Simulation summary

Crystal; Space group; Method; Result
trigonal InMg₆Ba₂; No. 164; r²SCAN; "cell volume 273.1 Å³; number of atoms in the cell 9"
triclinic Ge₂BiSbTe₅; No. 1; PET-MAD-S 1.6 (machine-learned potential); "volume of the conventional unit cell 298.7 Å³; number of atoms in the cell 9; volume per atom 33.19 Å³"
Bi2Be2O5; C2; r²SCAN; "unit-cell volume 228.1 Å³; number of atoms in the cell 18; volume per atom 12.67 Å³"
rhombohedral Mo₃W₄; No. 166; MACE-MPA-0 (machine-learned potential); "cell volume (hexagonal axes) 333.4 Å³; number of atoms in the cell 21"
AgCuCoSn; F-43m; MACE-MPA-0 (machine-learned potential); "volume of the conventional unit cell (Z = 4) 245.8 Å³; volume per atom 15.36 Å³"
Ti3Nb2N5; R-3m; PET-OMat-S (machine-learned potential); "volume of the conventional unit cell (hexagonal axes, Z = 3) 305.1 Å³; volume per atom 10.17 Å³"
monoclinic InNaRbI₃; No. 11; r2SCAN+rVV10; "cell volume V (12 atoms) 501.6 Å³; volume per atom 41.80 Å³"
hexagonal BeNi₂Co₃Ge₃; No. 194; r²SCAN; unit cell volume (Z = 2) 206.1 Å³